Computed values

Task: estimate the r²SCAN+rVV10 result for Y4GaTeSe2 (space group P2/m).
Answer: convex hull distance ΔE_hull 43 meV atom⁻¹, crystal binding energy relative to isolated atoms 5.17 eV/atom, density of states at the Fermi level 0.42 per eV per atom, band value of the electronic specific heat coefficient 7.92 mJ/(mol K²), calculated density 5.75 g cm⁻³ and formation energy with SOC -1.624 eV/atom

Q: What does DFT-r2SCAN give for CrAl10 (space group Fd-3m)?
A: The convex hull distance ΔE_hull is 51 meV atom⁻¹, the crystal binding energy relative to isolated atoms is 3.60 eV/atom, the density of states at the Fermi level is 0.40 per eV per atom, the band value of the electronic specific heat coefficient is 10.2 mJ/(mol K²) and the calculated density is 2.94 g cm⁻³.

Task: estimate the DFT-r2SCAN result for ZrRuC (space group P-62m).
Answer: convex hull distance ΔE_hull 331 meV atom⁻¹, crystal binding energy relative to isolated atoms 6.87 eV/atom, density of states at the Fermi level 0.45 per eV per atom, band value of the electronic specific heat coefficient 3.21 mJ/(mol K²) and calculated density 8.95 g cm⁻³

Q: What does DFT-r2SCAN give for LaMg6In4 (space group P-6m2)?
A: The convex hull distance ΔE_hull is 41 meV atom⁻¹, the crystal binding energy relative to isolated atoms is 2.40 eV/atom, the density of states at the Fermi level is 0.34 per eV per atom, the band value of the electronic specific heat coefficient is 8.7 mJ/(mol K²) and the calculated density is 4.56 g cm⁻³.

Task: estimate the DFT-r2SCAN result for VFeNiGa (space group I-4m2).
Answer: convex hull distance ΔE_hull 38 meV atom⁻¹, crystal binding energy relative to isolated atoms 4.45 eV/atom, density of states at the Fermi level 0.64 per eV per atom, band value of the electronic specific heat coefficient 6.04 mJ/(mol K²) and calculated density 8.13 g cm⁻³

Task: estimate the r²SCAN+rVV10 result for Rb3TlCe3S8 (space group R-3m).
Answer: convex hull distance ΔE_hull 65 meV atom⁻¹, crystal binding energy relative to isolated atoms 4.54 eV/atom, density of states at the Fermi level 1.07 per eV per atom, band value of the electronic specific heat coefficient 37.8 mJ/(mol K²), calculated density 4.19 g cm⁻³ and formation energy with SOC -1.706 eV/atom

Q: What does DFT-r2SCAN give for SrIrSn2Ge (space group I4mm)?
A: The convex hull distance ΔE_hull is 9 meV atom⁻¹, the crystal binding energy relative to isolated atoms is 4.41 eV/atom, the density of states at the Fermi level is 0.38 per eV per atom, the band value of the electronic specific heat coefficient is 4.50 mJ/(mol K²), the calculated density is 8.20 g cm⁻³ and the formation energy with SOC is -0.534 eV/atom.

Q: What does DFT-r2SCAN give for SrMg2Pt3 (space group P6/mmm)?
A: The convex hull distance ΔE_hull is 77 meV atom⁻¹, the crystal binding energy relative to isolated atoms is 4.54 eV/atom, the density of states at the Fermi level is 0.41 per eV per atom, the band value of the electronic specific heat coefficient is 5.76 mJ/(mol K²), the calculated density is 10.29 g cm⁻³ and the formation energy with SOC is -0.801 eV/atom.

Q: What does DFT-r2SCAN give for PdZnInGa (space group Cm)?
A: The convex hull distance ΔE_hull is 96 meV atom⁻¹, the crystal binding energy relative to isolated atoms is 2.98 eV/atom, the density of states at the Fermi level is 0.25 per eV per atom, the band value of the electronic specific heat coefficient is 2.36 mJ/(mol K²) and the calculated density is 8.34 g cm⁻³.

Q: What does DFT-r2SCAN give for Sc2Ni4P3 (space group P-62m)?
A: The convex hull distance ΔE_hull is 0.0 meV atom⁻¹, the crystal binding energy relative to isolated atoms is 5.18 eV/atom, the density of states at the Fermi level is 0.42 per eV per atom, the band value of the electronic specific heat coefficient is 8.91 mJ/(mol K²) and the calculated density is 5.95 g cm⁻³.

Task: estimate the DFT-r2SCAN result for Ca2Pd3Sn2 (space group C2/m).
Answer: convex hull distance ΔE_hull 77 meV atom⁻¹, crystal binding energy relative to isolated atoms 4.01 eV/atom, density of states at the Fermi level 0.36 per eV per atom, band value of the electronic specific heat coefficient 6.02 mJ/(mol K²), calculated density 6.90 g cm⁻³ and formation energy with SOC -0.718 eV/atom

Q: What does DFT-r2SCAN give for VCoPd6 (space group P4/mmm)?
A: The convex hull distance ΔE_hull is 31 meV atom⁻¹, the crystal binding energy relative to isolated atoms is 4.40 eV/atom, the density of states at the Fermi level is 1.02 per eV per atom, the band value of the electronic specific heat coefficient is 19.28 mJ/(mol K²) and the calculated density is 10.8 g cm⁻³.

Q: What does DFT-r2SCAN give for Mg3Ga3Sn (space group Cmmm)?
A: The convex hull distance ΔE_hull is 121 meV atom⁻¹, the crystal binding energy relative to isolated atoms is 2.48 eV/atom, the density of states at the Fermi level is 0.30 per eV per atom, the band value of the electronic specific heat coefficient is 5.04 mJ/(mol K²), the calculated density is 4.64 g cm⁻³ and the formation energy with SOC is -0.061 eV/atom.

Q: What does DFT-r2SCAN give for Nb2V2W3 (space group C2/m)?
A: The convex hull distance ΔE_hull is 68 meV atom⁻¹, the crystal binding energy relative to isolated atoms is 6.60 eV/atom, the density of states at the Fermi level is 0.77 per eV per atom, the band value of the electronic specific heat coefficient is 12.67 mJ/(mol K²), the calculated density is 12.64 g cm⁻³ and the formation energy with SOC is -0.003 eV/atom.

Q: What does DFT-r2SCAN give for AlRhO4 (space group I41md)?
A: The convex hull distance ΔE_hull is 73 meV atom⁻¹, the crystal binding energy relative to isolated atoms is 5.19 eV/atom, the density of states at the Fermi level is 0.15 per eV per atom, the band value of the electronic specific heat coefficient is 2.04 mJ/(mol K²) and the calculated density is 5.56 g cm⁻³.

Task: estimate the r²SCAN+rVV10 result for Rb2Cd3SiAs4 (space group Cm).
Answer: convex hull distance ΔE_hull 69 meV atom⁻¹, crystal binding energy relative to isolated atoms 2.63 eV/atom, density of states at the Fermi level 0.10 per eV per atom, band value of the electronic specific heat coefficient 2.4 mJ/(mol K²) and calculated density 5.05 g cm⁻³